Simulation summary

| Crystal | Space group | System | Method | Remark | Result |
|---|---|---|---|---|---|
| ordered Zr₀.₈Ti₀.₂S | C2/m | - | SevenNet-0 (machine-learned potential) | - | polycrystalline shear modulus in the Voigt-Reuss-Hill approximation 38.57 GPa; VRH Young's modulus 103.6 GPa; ν_H 0.343; aggregate compressional wave velocity V_P 5.698 km s⁻¹; aggregate shear-wave velocity V_S 2.788 km s⁻¹; Θ_D (elastic) 348.3 K |
| HfPt₄ | I4/m | - | SevenNet-l3i5 (machine-learned potential) | - | polycrystalline shear modulus in the Voigt-Reuss-Hill approximation 66.97 GPa; VRH Young's modulus 182.1 GPa; elastic modulus C11 289.7 GPa; elastic modulus C12 169.8 GPa; elastic modulus C13 185.9 GPa; elastic modulus C33 280.0 GPa |
| Ta₂Ni₃Ir | R3̄m | - | hybrid DFT (HSE06) | - | polycrystalline shear modulus in the Voigt-Reuss-Hill approximation 108.0 GPa; VRH Young's modulus 285.0 GPa; elastic modulus C11 442.8 GPa; elastic modulus C12 184.5 GPa; elastic modulus C13 202.5 GPa; elastic modulus C33 323.2 GPa |
| PdCu₂Ag | P4/mmm | - | PET-OMat-S (machine-learned potential) | - | polycrystalline shear modulus in the Voigt-Reuss-Hill approximation 40.13 GPa; VRH Young's modulus 109.2 GPa; elastic modulus C11 176.7 GPa; elastic modulus C12 93.90 GPa; elastic modulus C13 123.6 GPa; elastic modulus C33 143.4 GPa |
| MgTl₂SiTe₄ | I4̄2m | - | PET-OMat-S (machine-learned potential) | - | polycrystalline shear modulus in the Voigt-Reuss-Hill approximation 9.05 GPa; VRH Young's modulus 23.58 GPa; elastic modulus C11 28.87 GPa; elastic modulus C12 13.62 GPa; elastic modulus C13 12.56 GPa; elastic modulus C33 47.80 GPa |
| La₂In₃Sn | Cm | - | PET-OMAD-S (machine-learned potential) | - | polycrystalline shear modulus in the Voigt-Reuss-Hill approximation 25.26 GPa; VRH Young's modulus 65.92 GPa; ν_H 0.305; aggregate compressional wave velocity V_P 3.479 km s⁻¹; aggregate shear-wave velocity V_S 1.843 km s⁻¹; Θ_D (elastic) 203.0 K |
| Na₂ZnHfSeS₃ | Cm | - | DFT-PBEsol | - | polycrystalline shear modulus in the Voigt-Reuss-Hill approximation 5.36 GPa; VRH Young's modulus 15.21 GPa; ν_H 0.419; aggregate compressional wave velocity V_P 3.185 km s⁻¹; aggregate shear-wave velocity V_S 1.190 km s⁻¹ |
| Li₄Au₃Sb | I4/mmm | - | PET-MAD-S 1.6 (machine-learned potential) | - | polycrystalline shear modulus in the Voigt-Reuss-Hill approximation 25.39 GPa; VRH Young's modulus 65.83 GPa; elastic modulus C11 96.52 GPa; elastic modulus C12 43.62 GPa; elastic modulus C13 39.12 GPa; elastic modulus C33 61.94 GPa |
| V₄Pd | Fmmm | - | MEAM (force field) | - | polycrystalline shear modulus in the Voigt-Reuss-Hill approximation 49.32 GPa; VRH Young's modulus 134.9 GPa; ν_H 0.368; aggregate compressional wave velocity V_P 5.682 km s⁻¹; aggregate shear-wave velocity V_S 2.600 km s⁻¹; Θ_D (elastic) 360.9 K |
| Ga₂Al₄AsBi₅ | P3m1 | - | PET-OMAD-S (machine-learned potential) | - | polycrystalline shear modulus in the Voigt-Reuss-Hill approximation 21.07 GPa; VRH Young's modulus 54.47 GPa; elastic modulus C11 74.04 GPa; elastic modulus C12 28.96 GPa; elastic modulus C13 25.86 GPa; elastic modulus C33 84.10 GPa |
| ordered Zn₀.₅Hg₀.₅S₀.₂₅Te₀.₇₅ | R3m | - | Stillinger-Weber (force field) | - | polycrystalline shear modulus in the Voigt-Reuss-Hill approximation 18.14 GPa; VRH Young's modulus 48.70 GPa; elastic modulus C11 74.44 GPa; elastic modulus C12 38.49 GPa; elastic modulus C13 38.18 GPa; elastic modulus C33 84.80 GPa |
| V₂Pd₃Pt₃ | Pmmm | - | SevenNet-0 (machine-learned potential) | - | polycrystalline shear modulus in the Voigt-Reuss-Hill approximation 54.49 GPa; VRH Young's modulus 150.2 GPa; ν_H 0.379; aggregate compressional wave velocity V_P 4.460 km s⁻¹; aggregate shear-wave velocity V_S 1.970 km s⁻¹; Θ_D (elastic) 269.2 K |
| O | Cmme | - | rVV10 | - | polycrystalline shear modulus in the Voigt-Reuss-Hill approximation 5.75 GPa; VRH Young's modulus 15.41 GPa; energy per atom referenced to the C2/m structure -90.49 meV atom⁻¹; ν_H 0.339 |
| PoPBr | P3m1 | - | vdW-DF-cx | - | polycrystalline shear modulus in the Voigt-Reuss-Hill approximation 25.74 GPa; VRH Young's modulus 65.59 GPa; elastic modulus C11 92.90 GPa; elastic modulus C12 26.45 GPa; elastic modulus C13 35.08 GPa; elastic modulus C33 61.70 GPa |
| TaTiGe | I4/mmm | - | SevenNet-l3i5 (machine-learned potential) | - | polycrystalline shear modulus in the Voigt-Reuss-Hill approximation 63.26 GPa; VRH Young's modulus 170.7 GPa; elastic modulus C11 217.2 GPa; elastic modulus C12 166.0 GPa; elastic modulus C13 157.7 GPa; elastic modulus C33 322.6 GPa |
| ZrTiIr | Imma | - | PET-MAD-S 1.6 (machine-learned potential) | - | polycrystalline shear modulus in the Voigt-Reuss-Hill approximation 56.05 GPa; VRH Young's modulus 147.1 GPa; ν_H 0.312; aggregate compressional wave velocity V_P 4.471 km s⁻¹; aggregate shear-wave velocity V_S 2.335 km s⁻¹; Θ_D (elastic) 297.7 K |
| IrRh₆Cd | P4/mmm | - | PET-OMAD-S (machine-learned potential) | - | polycrystalline shear modulus in the Voigt-Reuss-Hill approximation 131.3 GPa; VRH Young's modulus 336.4 GPa; elastic modulus C11 410.9 GPa; elastic modulus C12 186.7 GPa; elastic modulus C13 186.9 GPa; elastic modulus C33 367.5 GPa |
| ordered BaMo₀.₅W₀.₅O₄ | P2/c | SL with (m, n) = (2, 2) | SevenNet-l3i5 (machine-learned potential) | - | polycrystalline shear modulus in the Voigt-Reuss-Hill approximation 22.58 GPa; VRH Young's modulus 59.43 GPa; ν_H 0.316; aggregate compressional wave velocity V_P 3.959 km s⁻¹; aggregate shear-wave velocity V_S 2.053 km s⁻¹; Θ_D (elastic) 262.9 K |
| Ca2Pt2Hg | Immm | on the lattice of Ca2Pt2Zn | PET-OMat-S (machine-learned potential) | - | polycrystalline shear modulus in the Voigt-Reuss-Hill approximation 26.03 GPa; VRH Young's modulus 72.20 GPa; ν_H 0.387; aggregate compressional wave velocity V_P 3.685 km s⁻¹; aggregate shear-wave velocity V_S 1.583 km s⁻¹; Θ_D (elastic) 191.7 K |
| SrPdNiAl₅ | Imm2 | - | PET-OMat-S (machine-learned potential) | - | polycrystalline shear modulus in the Voigt-Reuss-Hill approximation 42.06 GPa; VRH Young's modulus 106.1 GPa; ν_H 0.262; aggregate compressional wave velocity V_P 5.466 km s⁻¹; aggregate shear-wave velocity V_S 3.105 km s⁻¹; Θ_D (elastic) 389.0 K |
| LiBa2CuSb2 | P-6m2 | - | PET-MAD-S 1.6+D3(BJ) (machine-learned potential) | - | polycrystalline shear modulus in the Voigt-Reuss-Hill approximation 29.72 GPa; VRH Young's modulus 71.32 GPa; elastic modulus C11 83.53 GPa; elastic modulus C12 20.65 GPa; elastic modulus C13 21.06 GPa; elastic modulus C33 65.65 GPa |
| Pt₈Pd₃Au | C2/m | - | MACE-MPA-0 (machine-learned potential) | - | polycrystalline shear modulus in the Voigt-Reuss-Hill approximation 52.79 GPa; VRH Young's modulus 146.2 GPa; largest normal-mode wavenumber at the simulation cell's Brillouin-zone center 198.5 cm^-1; mixing energy relative to Pt₂Pd and Pt₂Au in the I4/mmm structure -1.187 meV atom⁻¹; ν_H 0.385; aggregate compressional wave velocity V_P 3.933 km s⁻¹ |
| SrZrNi₂ | P4/mmm | - | PET-OMat-S (machine-learned potential) | - | polycrystalline shear modulus in the Voigt-Reuss-Hill approximation 30.56 GPa; VRH Young's modulus 79.77 GPa; elastic modulus C11 122.6 GPa; elastic modulus C12 56.06 GPa; elastic modulus C13 32.17 GPa; elastic modulus C33 128.9 GPa |
| CdBeTiSe₄ | I4̄ | - | PET-MAD-S 1.6 (machine-learned potential) | - | polycrystalline shear modulus in the Voigt-Reuss-Hill approximation 15.98 GPa; VRH Young's modulus 41.44 GPa; elastic modulus C11 46.02 GPa; elastic modulus C12 22.54 GPa; elastic modulus C13 29.97 GPa; elastic modulus C33 53.17 GPa |
| RbPtO₆I | P312 | - | DFT-PBEsol | - | polycrystalline shear modulus in the Voigt-Reuss-Hill approximation 25.26 GPa; VRH Young's modulus 65.92 GPa; elastic modulus C11 160.9 GPa; elastic modulus C12 82.47 GPa; elastic modulus C13 20.02 GPa |
| Au₂SiS₃ | Cmc2₁ | - | MACE-MPA-0+D3(BJ) (machine-learned potential) | doubtful: it relaxed to a cell whose proportions differ from the given one's by over 8% | polycrystalline shear modulus in the Voigt-Reuss-Hill approximation 18.06 GPa; VRH Young's modulus 47.55 GPa; ν_H 0.317 |
| VNiSi | Pnma | - | SevenNet-l3i5 (machine-learned potential) | - | polycrystalline shear modulus in the Voigt-Reuss-Hill approximation 63.37 GPa; VRH Young's modulus 171.7 GPa; ν_H 0.355; aggregate compressional wave velocity V_P 6.720 km s⁻¹; aggregate shear-wave velocity V_S 3.187 km s⁻¹; Θ_D (elastic) 463.5 K |
| Ge5SSe2Te2 | R3m | - | DFT-PBEsol | - | polycrystalline shear modulus in the Voigt-Reuss-Hill approximation 27.89 GPa; VRH Young's modulus 69.89 GPa; elastic modulus C11 112.4 GPa; elastic modulus C12 25.61 GPa; elastic modulus C13 28.64 GPa |
| Fe5Ga2Ge | I4/mmm | - | SevenNet-0 (machine-learned potential) | - | polycrystalline shear modulus in the Voigt-Reuss-Hill approximation 59.34 GPa; VRH Young's modulus 158.8 GPa; elastic modulus C11 201.0 GPa; elastic modulus C12 146.5 GPa; elastic modulus C13 145.9 GPa; elastic modulus C33 190.2 GPa |
| Zr4C2SbTe | P-6m2 | - | DFT-PBEsol | - | polycrystalline shear modulus in the Voigt-Reuss-Hill approximation 76.37 GPa; VRH Young's modulus 195.4 GPa; elastic modulus C11 214.4 GPa; elastic modulus C12 114.2 GPa; elastic modulus C13 103.7 GPa; elastic modulus C33 261.4 GPa |
| Ru2Al3Ga | C2 | - | DFT-PBEsol | - | polycrystalline shear modulus in the Voigt-Reuss-Hill approximation 106.2 GPa; VRH Young's modulus 266.4 GPa; ν_H 0.255; aggregate compressional wave velocity V_P 6.752 km s⁻¹; aggregate shear-wave velocity V_S 3.872 km s⁻¹; Θ_D (elastic) 534.0 K |
| CaLa2Al2 | Cmmm | - | PET-MAD-S 1.6 (machine-learned potential) | - | polycrystalline shear modulus in the Voigt-Reuss-Hill approximation 15.06 GPa; VRH Young's modulus 38.53 GPa; ν_H 0.279; aggregate compressional wave velocity V_P 3.540 km s⁻¹; aggregate shear-wave velocity V_S 1.960 km s⁻¹; Θ_D (elastic) 205.9 K |